First-principles data

Calculations on Sc$_{4}$MgIr$_{2}$Cu in R$\bar{3}$m, No. 166 with r2SCAN meta-GGA yield a states at the Fermi level of 0.65 per eV per atom.
Calculations on MgPd$_{7}$Te$_{2}$ in I4/mmm, No. 139 with r2SCAN meta-GGA yield a states at the Fermi level of 0.46 per eV per atom.
With r2SCAN meta-GGA, we obtain for K$_{5}$Cd$_{3}$F$_{12}$ in P$\bar{6}$2m, No. 189 a states at the Fermi level of 0.53 per eV per atom.
With r2SCAN meta-GGA, we obtain for MgPdZn in Imma, No. 74 a states at the Fermi level of 0.32 per eV per atom.
Calculations on Hf$_{2}$Ni$_{9}$Te in P4/mmm, No. 123 with r2SCAN meta-GGA yield a states at the Fermi level of 0.37 per eV per atom.
With r2SCAN meta-GGA, we obtain for La$_{2}$NiAl$_{7}$ in I4$_{1}$md, No. 109 a states at the Fermi level of 0.21 per eV per atom.
With r2SCAN meta-GGA, we obtain for La$_{2}$Pt$_{3}$AgSn$_{4}$ in P$\bar{4}$m2, No. 115 a states at the Fermi level of 0.41 per eV per atom.
With r2SCAN meta-GGA, we obtain for Ca$_{2}$ScNi$_{7}$P$_{3}$ in I$\bar{4}$m2, No. 119 a states at the Fermi level of 0.49 per eV per atom.
Calculations on AgGa$_{4}$Sn in C2/m, No. 12 with r2SCAN meta-GGA yield a states at the Fermi level of 0.35 per eV per atom.
Calculations on Fe$_{14}$IrGe in Cmmm, No. 65 with r2SCAN meta-GGA yield a states at the Fermi level of 0.56 per eV per atom.
With r2SCAN meta-GGA, we obtain for Ru2AuGa3 in P4/mmm a states at the Fermi level of 0.26 per eV per atom.
Calculations on MgHf$_{2}$FeIr$_{2}$Al$_{2}$ in P$\bar{4}$m2, No. 115 with r2SCAN meta-GGA yield a states at the Fermi level of 0.45 per eV per atom.
With r2SCAN meta-GGA, we obtain for TbIr4B4 in P42/n a states at the Fermi level of 0.24 per eV per atom.
With r2SCAN meta-GGA, we obtain for HfAuGa$_{2}$ in P4/mmm, No. 123 a states at the Fermi level of 0.32 per eV per atom.
Calculations on Dy$_{3}$Rh$_{3}$Ga$_{8}$ in Immm, No. 71 with r2SCAN meta-GGA yield a states at the Fermi level of 0.51 per eV per atom.
With r2SCAN meta-GGA, we obtain for La$_{2}$Au$_{4}$Zn$_{3}$Al in P$\bar{4}$m2, No. 115 a states at the Fermi level of 0.65 per eV per atom.
With r2SCAN meta-GGA, we obtain for Ag$_{6}$AuSb in P4/mmm, No. 123 a states at the Fermi level of 0.29 per eV per atom.
With r2SCAN meta-GGA, we obtain for TiMoC$_{2}$ in R3m, No. 160 a states at the Fermi level of 0.045 per eV per atom.